As4Se5 (P21/m, no. 11)
functional: rSCAN
calculated smallest direct gap: 1.599 eV

calcium cobalt oxide (Ca2Co3O8) (P-1, no. 2)
functional: r2SCAN+U
volume: 11 Å³ per atom

Fe6Si2B (P-62m, no. 189)
functional: DFT-r2SCAN
nearest neighbours (Fe–B): 2.09 Å
nearest neighbours (Fe–Si): 2.38 Å

barium bismuth oxide (Ba4Bi2O) (I4mm, no. 107)
functional: r2SCAN + SOC
valence spin splitting: 0.00 meV
conduction spin splitting: 0.00 meV

Ir-Cu-Al compound Ir2CuAl4 (R-3m, no. 166), +2.25% shear, axes [1-100] and [11-20]
functional: DFT-r2SCAN
lowest optical phonon at the zone centre (negative if imaginary): 71.59 cm⁻¹

Tb3SbO7 (Cmcm, no. 63)
functional: DFT-r2SCAN
electron mass (along a): 0.53 m_e
electron mass (along c): 0.56 m_e
electron mass (along b): 0.57 m_e

SrAl2O4 (C2)
functional: DFT-r2SCAN
remark: signs depend on the cell's orientation
second-harmonic coefficient (d23): 0.49 pm/V
second-harmonic coefficient (d14): -0.16 pm/V
second-harmonic coefficient (d22): 0.09 pm/V
second-harmonic coefficient (d16): -0.08 pm/V

lutetium hafnium oxide (Lu4Hf3O12) (P-1, no. 2)
functional: DFT-r2SCAN
hydrostatic bulk modulus: 180 GPa

ordered Ga0.5Al1.5O3 (P-1, no. 2), substitutional Mg impurity at the Al site (Mg_Al), on the 2i (0.32, 0.08, 0.68) site
functional: r2SCAN with HSE06 band edges
remark: further charges may be stable
emission width at 300 K (electron capture at charge 0): 0.74 eV

zirconium iridium arsenide (Zr6IrAs2) (P-62m, no. 189)
functional: DFT-r2SCAN
remark: metallic, and in good metals electrons carry most of the heat
bulk over shear modulus: 1.96
longitudinal sound speed: 5.26 km/s
transverse sound speed: 2.90 km/s
mean sound speed: 3.23 km/s
Debye temperature: 354 K
minimum lattice thermal conductivity: 0.83 W/(m K)

Sc7BCl12 (R3, no. 146), at a temperature of 600 K
functional: DFT-r2SCAN
lattice thermal conductivity within one 100 nm grain (a): 0.90 W/(m K)
lattice thermal conductivity within one 100 nm grain (b): 0.90 W/(m K)
lattice thermal conductivity within one 100 nm grain (c): 1.2 W/(m K)

Cr-Ni-Rh compound CrNi6Rh2 (C2/m, no. 12)
functional: DFT-r2SCAN
site moments (Cr): -2.55 μB
site moments (Rh): 0.57 μB

CrCoGa (P-3m1)
functional: DFT-r2SCAN
density: 7.98 g/cm³
cohesive energy: 3.82 eV/atom
states at Fermi level: 0.44 per eV per atom

In6AlP4As3 (R3m, no. 160)
functional: DSH+SOC
calculated smallest direct gap: 1.100 eV

CsAmMo2O8 (Pccm)
functional: DFT-r2SCAN
hole mass (along a): 23 m_e

c-BN(001)/Ti3Cu4 interface
functional: r2SCAN with HSE06 band edges
remark: this method failed its lab check
electron barrier: 3.18 eV
hole barrier: 2.60 eV

Ti2GeN (P63/mmc, no. 194)
functional: DFT-r2SCAN
volume: 13 Å³ per atom

strontium copper aluminum selenide (SrCu2AlSe4) (I-42m, no. 121)
functional: DFT-r2SCAN
states at the Fermi level: 0.45 per eV per atom

rubidium lanthanum molybdenum oxide (RbLaMo2O8) (P4/nnc, no. 126)
functional: DFT-r2SCAN
formation energy: -2.6 eV per atom

Ba3MgIr2O9 (P63/mmc)
functional: DFT-r2SCAN
mean phonon frequency (Ba): 99 cm-1
mean phonon frequency (Mg): 289 cm-1
mean phonon frequency (Ir): 194 cm-1
mean phonon frequency (O): 394 cm-1

ilmenite-type MgSnO3 (R-3, no. 148)
functional: DFT-r2SCAN
shear modulus: 85 GPa
Young's modulus: 216 GPa

Zn2GaO2N (Cmc21, no. 36)
functional: DFT-r2SCAN
remark: signs depend on the cell's orientation
piezoelectric strain coefficient (d15): 8.4 pC/N
piezoelectric strain coefficient (d24): 7.4 pC/N
piezoelectric strain coefficient (d31): 3.5 pC/N
piezoelectric strain coefficient (d32): 3.0 pC/N
piezoelectric strain coefficient (d33): -5.6 pC/N

CsH3Se2O8 (P21/c, no. 14)
functional: DFT-r2SCAN
energy above hull: 0.0 meV/atom
cohesive energy: 3.52 eV/atom
density: 3.28 g/cm³

IrSbAs (P21/c), holes
functional: r2SCAN + SOC
remark: The undoped crystal's own electrons and holes change the coefficient by 10 μV/K or more up to 10¹⁸ per cm³ at 900 K, and the second set's often at heavier doping and lower temperature too. Those values hang on the gap, and on giving electrons and holes the same relaxation time. r2SCAN usually makes a gap too narrow. HSE06 gives these bands a gap of 1.22 eV
Seebeck coefficient at 600 K (doping 1e+18 per cm³): 652 μV/K
Seebeck coefficient at 600 K (doping 1e+19 per cm³): 454 μV/K
Seebeck coefficient at 600 K (doping 1e+20 per cm³): 264 μV/K
Seebeck coefficient at 600 K (doping 1e+21 per cm³): 109 μV/K

Cmcm InBr(110) on P21/c LaTaO4(100)
functional: r2SCAN+rVV10 with HSE06 band edges
valence offset (film less substrate): 3.04 eV
conduction offset (film less substrate): -0.656 eV

lanthanum molybdenum oxide (La2Mo2O9) (P1, no. 1)
functional: DFT-r2SCAN
electrons per atom (filled shells, O 2p): 4.7
band centre from the valence band top (filled shells, O 2p): -2.14 eV

GeV4Se4S4 (F-43m)
functional: DFT-HSE06
calculated band gap: 0.7 eV

Mo5As4Se (P-6m2, no. 187), spin-orbit: if heavy
functional: DFT-r2SCAN
phonon-limited resistivity at 300 K along the best direction in r2SCAN, with any correction for spin-orbit coupling: 15.74 μΩ cm
ratio of the highest to the lowest resistivity by direction in r2SCAN, with any correction for spin-orbit coupling: 1.25
phonon-limited resistivity at 77 K by Ziman's formula in r2SCAN, with any correction for spin-orbit coupling: 2.20 μΩ cm
rise of the phonon-limited resistivity with temperature at 300 K in r2SCAN, with any correction for spin-orbit coupling: 0.374 % per K
Drude lifetime of the electrons at 300 K in r2SCAN, with any correction for spin-orbit coupling: 13.3 fs
plasma energy in r2SCAN, with any correction for spin-orbit coupling: 4.68 eV

Nb-W compound NbW5 (Cmmm, no. 65)
functional: DFT-r2SCAN
interband ε2 (3 eV): 21
interband ε2 (5 eV): 21

lanthanum magnesium nitride (LaMg2N2) (P-3m1, no. 164)
functional: DFT-r2SCAN
daylight through a 10 nm film: 79 %
width of hyperbolic range: 1.43 eV
mean interband ε2 from 800 to 2500 nm: 0.61

SrAu2ZnGe (Imm2)
functional: DFT-r2SCAN
resistivity times mean free path along worst axis: 20.7 ×10⁻¹⁶ Ω m²

Pd-Zn-Al compound PdZnAl4 (I41/amd, no. 141)
functional: DFT-r2SCAN
interband ε2 (0.5 eV): 61
interband ε2 (0.75 eV): 26
interband ε2 (1 eV): 11
interband ε2 (1.25 eV): 6.7
interband ε2 (1.5 eV): 6.6
interband ε2 (2 eV): 8.9